First-principles data

Formula  Space group  System  Functional  Result
ScSbTe  Pnma  -  r²SCAN+rVV10  modulus of the antimony nuclear quadrupole coupling e²Qq/h 454 MHz; maximum antimony nuclear quadrupole resonance (NQR) frequency 136 MHz; EFG tensor eigenvalue Vzz for Te -5.34 ×10²¹ V/m²; quadrupole asymmetry parameter for tellurium 0.79
ZnMnGa4Se8  P-4  -  r²SCAN+rVV10  Néel transition temperature 17 K; TMF 28 K; paramagnetic Curie temperature θp -37 K; bandwidth of spin-wave excitations 3.4 meV
Hf2V3W  R-3m  -  DFT (r2SCAN)  net magnetic moment μ 0.05 Bohr magnetons per atom
MoTaW4  Cmmm  -  PBEsol+DMFT  largest long-lived d-shell local moment in the paramagnetic state 0.052 μ_B; largest instantaneous d-shell magnetic moment 1.727 μ_B; quasiparticle mass enhancement 1.016
K4Nb2O7  C2/m  -  r²SCAN shifted to the HSE06 gap  energy at which direct absorption first reaches 1 per micrometre 5.95 eV; calculated offset of the absorption onset above the band gap 0.43 eV; energy at which direct absorption first reaches 10 per micrometre 6.19 eV; direct absorption coefficient at 589 nm 0.00 per μm; ideal solar conversion efficiency of a 0.5 micron thick PV cell without phonon-assisted absorption 0.0 %
Zr4Fe2Pt2SbAs3  C2  -3% biaxial strain parallel to (100)  PBEsol+DMFT  largest long-lived d-shell local moment in the paramagnetic state 0.000 μ_B; largest instantaneous d-shell magnetic moment 1.664 μ_B
K3Al2Bi3  Cmcm  -  r²SCAN+rVV10  convex hull distance ΔE_hull 0.0 meV atom⁻¹; cohesive energy (E_coh) 2.63 eV/atom; density 4.63 g/cm^3; formation energy per atom including spin-orbit coupling -0.370 eV/atom
Ibam SiSe2(010) on Pm-3m BaSnO3(100)  -  -  r²SCAN+rVV10  work of interfacial separation 0.379 J/m^2; shortest nearest-neighbor distance across the interface 2.99 Å; interface dipole -1.23 eV